Calculated properties

r²SCAN gives orthorhombic CeNi4Si (Cmmm, #65) a volume of 14 Å³/atom.
r2SCAN+rVV10 predicts that orthorhombic ScSnS2Br (Pnma, #62) has an energy of formation of -1.4 eV/atom.
r2SCAN+U predicts that monoclinic CaFeSi2O6 (C2/c, #15) has a bulk over shear modulus of 2.28, a longitudinal sound speed of 7.12 km/s, a transverse sound speed of 3.74 km/s, a mean sound speed of 4.19 km/s, a Debye temperature of 555 K and a minimum lattice thermal conductivity of 1.6 W/(m K).
r2SCAN+rVV10 gives orthorhombic Mn3As (Cmcm, #63) an energy of formation of -0.3 eV/atom.
MACE-MPA-0 (machine-learned potential) predicts that rhombohedral Ga4NAs2Sb (R3m, #160) has an energy of formation of -0.1 eV/atom.
r2SCAN+rVV10 predicts that orthorhombic Ba2MgSb2 (Ibam, #72) has an electron density of states mass of 0.51 m_e, an effective density of conduction states at 300 K of 9.1e+18 per cm³, a distance to the next conduction band of 0.05 eV, a hole mass of 0.48 m_e, a hole density of states mass of 0.56 m_e and an effective density of valence states at 300 K of 1e+19 per cm³.
r2SCAN+U gives monoclinic Na2NpMoO6 (P2_1/c, #14) a net moment of 0.3 μB/atom.
r²SCAN gives neutral antisite rhodium on the niobium sublattice (Rh_Nb) in cubic TaNbMoRh (F-43m, #216) (supercell of 32 atoms) a mean outward shift of the defect site's first shell of neighbours of 0.061 Å and a largest shift of a host atom of 0.110 Å.
r²SCAN predicts that the (105) tetragonal NbW2 surface (I4/mmm, #139) has a surface energy of 3.4 J/m2.
r2SCAN+rVV10 predicts that monoclinic FrAt2 (C2/m, #12) has an energy above hull of 52 meV/atom, a density of 5.81 g/cm³ and a formation energy with spin-orbit coupling of -0.928 eV/atom.
r²SCAN gives monoclinic Cs3RbZn2Ge2 (Pm, #6) a field gradient Vzz (Rb) of -1.03 ×10²¹ V/m², a field gradient's asymmetry (Rb) of 0.76, a quadrupole coupling size (Rb) of 3.33 MHz, a highest NQR line (Rb) of 1.82 MHz, a field gradient Vzz (Zn) of -14.0 ×10²¹ V/m² and a field gradient's asymmetry (Zn) of 0.32.
r²SCAN gives tetragonal KBaZrSbO6 (P4/nmm, #129) an energy of formation of -2.7 eV/atom.
r2SCAN+U predicts that orthorhombic Mn3O2F4 (Pmn2_1, #31) has an effective density of valence states at 300 K of 4.4e+20 per cm³, a distance to the next valence band of its spin of 0.00 eV and a distance to the valence top of the other spin of 1.71 eV.
r²SCAN gives monoclinic Ba6RhPd3 (P2_1/c, #14) an energy of formation of -0.4 eV/atom.
r²SCAN predicts that tetragonal LaY6Sc (P4/mmm, #123) has a mean Bader basin volume (La) of 37.8 Å³, a mean Bader basin volume (Y) of 31.3 Å³ and a mean Bader basin volume (Sc) of 36.9 Å³.
r²SCAN gives K3NpSi2O8 (C2/m) a volume of 15 Å³/atom.
PBEsol+DMFT at 600 K with a fixed double counting gives cubic Co2GaAl (Fm-3m, #225) (double counting: fixed, bands: pbesol, kelvin: 600) a magnetic ions' share of the states at the poorer edge of the gap by DMFT, taken as 0 if there is no gap or a wide band sets it of 0.00 %.
r²SCAN gives tetragonal cadmium cyanamide (CdCN2) (I-42d, #122) (-0.75% biaxial strain parallel to (100)) a lowest optical phonon at the zone centre (negative if imaginary) of 23.84 cm⁻¹.
r2SCAN+SOC gives hexagonal UReB3 (P6_3/mmc, #194) (+1.2% biaxial strain parallel to (0001)) a density of states within about 0.2 eV of the Fermi level of 0.859 states/eV per atom, an energy relative to the unstrained cell of 6.707 meV/atom and a mean in-plane stress, positive in tension of 7.357 GPa.
HSE06 gives monoclinic CuIn2Se3I (Cm, #8) a computed least direct gap of 1.28 eV, a computed band gap with spin-orbit coupling of 1.20 eV and a computed least direct gap with spin-orbit coupling of 1.20 eV.
GW (G0W0@r2SCAN) predicts that Cd2YPO6 (R-3) has a computed smallest direct gap of 3.671 eV.
Measurements on CaBi2Ta2O9 (Cmc21) find a static permittivity of 81 (bismuth layer-structured, m=2, ceramic, 298 K). r²SCAN gives CaBi2Ta2O9 (Cmc21) a static permittivity of 60.
r²SCAN predicts that Eu(ClO4)3 (P63/m) has a bulk modulus of 28 GPa.
r2SCAN+rVV10 predicts that monoclinic C6H2KN3O7 (P2_1/m, #11) has an elastic constant (C44) of 1.4 GPa, an elastic constant (C55) of 18.0 GPa, an elastic constant (C66) of 7.6 GPa, an elastic constant (C15) of -5.5 GPa, an elastic constant (C25) of -2.3 GPa and an elastic constant (C35) of -13.6 GPa.